compound	space group	case	method	remark	result
NiPtO3	R-3	at 600 K	r2SCAN+U	-	lattice thermal conductivity 11 W/(m K); isotopically pure lattice thermal conductivity 12 W/(m K); lattice thermal conductivity in 100 nm grains 7.2 W/(m K); lattice thermal diffusivity 3.2 mm²/s; isochoric heat capacity 3.60 MJ/(m³ K); heat capacity weighted anharmonic linewidth percent of frequency 1.7
C23H32O6	P1	-	r2SCAN+rVV10	-	energy above hull 134 meV/atom; cohesive energy 4.70 eV/atom; density 1.40 g/cm³
MAX-phase InZr2N	-	-	r2SCAN with the coupling to phonons	-	Sommerfeld coefficient γ in r2SCAN 5.49 mJ/(mol K²)
ScAgV2O7	C2	-	DFT-r2SCAN	-	formation energy -2.59 eV per atom
V6Pb2BaO18	C2	[001]–[010] shear strain: +1.5%	DFT-PBEsol	-	lowest optical phonon at the zone centre (negative if imaginary) 31.17 cm⁻¹
WGd3O6Cl3	P63/m	T = 300 K	DFT-r2SCAN	-	frequency below which heat is carried in 100 nm grains (50%) 55 cm-1; frequency below which heat is carried in 100 nm grains (90%) 395 cm-1
Zn2MnBa2As2O2	I4/mmm	-	DFT-r2SCAN	-	volume 19.3 Å³ per atom
LiAsBr4	C2/c	-	r2SCAN+rVV10	-	theoretical band gap 2.78 eV
InSrAs	Pnma	T = 300 K	r2SCAN+rVV10	metallic, and in good metals electrons carry most of the heat; the lattice part leaves out scattering by electrons, so may be too high	lattice thermal conductivity 1.7 W/(m K); isotopically pure lattice thermal conductivity 1.7 W/(m K); lattice thermal conductivity in 100 nm grains 1.3 W/(m K); lattice thermal diffusivity 1.2 mm²/s; isochoric heat capacity 1.39 MJ/(m³ K); heat capacity weighted anharmonic linewidth percent of frequency 2.8
ZnHf3C2	P63/mmc	-	DFT-r2SCAN	-	plasma frequency 3.76 eV; rms Fermi velocity 5.56 ×10⁵ m/s; resistivity times mean free path 19.7 ×10⁻¹⁶ Ω m²; lowest plasma frequency 2.05 eV; highest plasma frequency 4.37 eV; resistivity times mean free path along best axis 14.8 ×10⁻¹⁶ Ω m²
AuRhTa2	P4/mmm	-	DFT-r2SCAN	-	colour CIELAB (L*) 82; colour CIELAB (a*) -2; colour CIELAB (b*) 7; colour CIELAB (C*) 7
TiVIr2	Cmcm	-	r2SCAN + SOC	-	magnetic anisotropy constant 0.44 MJ/m³; magnetic anisotropy energy 0.16 meV per magnetic atom
Ni11Sc3Ge4	P63/mmc	-	DFT-r2SCAN	-	mean Bader charge (Sc) 1.58 e; mean Bader charge (Ni) -0.35 e; mean Bader charge (Ge) -0.24 e
Al4Mg7La3	C2/m	-	DFT-r2SCAN	-	states at the Fermi level 0.37 per eV per atom
Ge4SPoTe2	Fmm2	-	DFT-r2SCAN	-	theoretical band gap 0.31 eV
Ba4SiTeI2	P2/m	-	r2SCAN+rVV10	-	states at Fermi level with spin-orbit coupling 0.05 per eV per atom